Simulation summary

We ran r2SCAN meta-GGA on CsRbV2O6 (space group C2/c) and found that its cell volume is 787.6 Å³, its number of formula units Z is 4 and its volume per atom is 19.69 Å³. When KBiTa4O4F16 (space group Pnn2) is calculated with r2SCANh, the cell volume is 861.6 Å³ and the number of formula units Z is 2. When Bi2Sb2Se3Te3 (space group Pm) is calculated with PBE+D3(BJ), the cell volume is 301.1 Å³ and the number of formula units Z is 1. When tin(IV) sulfide (SnS2) (space group I4/mcm) is calculated with DFT (PBEsol), the cell volume is 260.1 Å³, the number of formula units Z is 4 and the volume per atom is 21.68 Å³. We ran r2SCAN meta-GGA on Th3B2N3 (space group Cmmm) and found that its cell volume (Z = 2) is 231.8 Å³. We ran r2SCAN meta-GGA on tetragonal Mo2B (space group I4/mcm) and found that its cell volume is 145.7 Å³ and its number of atoms in the cell is 12. We ran MACE-MPA-0 (machine-learned potential) on Ta2Nb4C3N3 (space group P3m1) and found that its cell volume (12 atoms) is 133.1 Å³. We ran PBE0 on Ca4TiSn3Si4O20 (space group P-1) and found that its cell volume (32 atoms) is 386.9 Å³.